Simulation summary

InTi3 in P4/mmm by HISS -> cell volume 71.44 Å³, number of formula units Z 1
P2ScTi in P4/mmm by OFR2 -> unit cell volume 67.06 Å³, number of atoms in the cell 4, volume per atom 16.77 Å³
F6SrZr in R-3m by r2SCAN -> unit-cell volume (hexagonal axes) 340.1 Å³, number of atoms in the cell 24
InSiSrZn2 in C2 by MACE-MPA-0 (machine-learned potential) -> unit cell volume (10 atoms) 218.8 Å³
CaAu5In2 in Immm by r2SCAN -> volume of the conventional unit cell 348.0 Å³, number of atoms in the cell 16, volume per atom 21.75 Å³
InB3P2Sb2 in P3m1 by PET-OMat-S (machine-learned potential) -> cell volume V (Z = 1) 146.8 Å³, volume per atom 18.35 Å³
CsLi3Te2 in P-3m1 by r2SCAN -> unit cell volume (6 atoms) 173.6 Å³
Cs2OsO4 in I-42m by MACE-MPA-0 (machine-learned potential) -> unit cell volume 406.8 Å³, number of atoms in the cell 14, volume per atom 29.06 Å³
GaO2TeY in P4mm by TM -> unit cell volume (5 atoms) 90.41 Å³
C2SiTi in P63mc by PBE -> cell volume V 94.48 Å³, number of atoms in the cell 8
Cd4Mg2S3Se3 in P3m1 by BLYP -> volume of the unit cell (12 atoms) 341.3 Å³
inverse perovskite Ba3OPb in Pm-3m by r2SCAN+rVV10 -> cell volume 162.2 Å³, number of formula units Z 1
Mg2CdHgSeTe3 in Pm by PBEsol -> unit cell volume (8 atoms) 256.4 Å³, volume per atom 32.06 Å³
LiTiRhPb in F-43m by PET-OMAD-S+D3(BJ) (machine-learned potential) -> cell volume 242.0 Å³, number of formula units Z 4
SnSiGe3O9 in C2 by MACE-MPA-0 (machine-learned potential) -> unit cell volume 357.2 Å³, number of atoms in the cell 28
O8Pd4Zn in R-3m by r2SCAN -> unit cell volume (hexagonal axes) 486.2 Å³, number of formula units Z 3
HMnRh2 in Pnma by r2SCAN -> unit cell volume 176.5 Å³, number of formula units Z 4, volume per atom 11.03 Å³
AuIrSc4 in P4/mmm by TM -> unit cell volume (Z = 1) 122.1 Å³
CdIn2Pt3 in P6/mmm by r2SCAN -> unit cell volume 122.6 Å³, number of atoms in the cell 6
AsBa2I in R-3m by PBE -> volume of the unit cell (hexagonal axes) 511.4 Å³, number of formula units Z 3, volume per atom 42.62 Å³
As2LaPd2Sr in C2/m by BEEF-vdW -> volume of the unit cell (12 atoms) 285.4 Å³, volume per atom 23.78 Å³
Ti2CoP in Amm2 by SevenNet-0 (machine-learned potential) -> conventional cell volume 110.2 Å³, number of atoms in the cell 8, volume per atom 13.78 Å³
BaBiO6Rh in P-31m by PBEsol -> unit-cell volume 286.0 Å³, number of atoms in the cell 18, volume per atom 15.89 Å³
As4NbO4Ta3 in P1 by HSE06 -> unit cell volume (12 atoms) 185.8 Å³
AgNd3Se7Si in P63 by r2SCAN+rVV10 -> unit cell volume 593.0 Å³, number of atoms in the cell 24
Al2O3 in R3m by SevenNet-l3i5+D3(BJ) (machine-learned potential) -> unit cell volume (hexagonal axes) 137.1 Å³, number of formula units Z 3
SrPd3Tl2 in P6/mmm by r2SCAN -> volume of the unit cell (Z = 1) 131.5 Å³, volume per atom 21.92 Å³
Fe2GeSi in P21 by r2SCAN -> unit cell volume 94.96 Å³, number of atoms in the cell 8, volume per atom 11.87 Å³
CaSe4Y2 in Pnma by r2SCAN+rVV10 -> unit cell volume 744.0 Å³, number of formula units Z 4
CHf2In MAX phase by PET-MAD-S 1.6 (machine-learned potential) -> volume of the unit cell (Z = 2) 139.7 Å³
CuGaSSe in P3m1 by PBE -> cell volume V (Z = 1) 86.39 Å³
AuGeZn in F-43m by PBEsol -> cell volume V (Z = 4) 221.5 Å³, volume per atom 18.46 Å³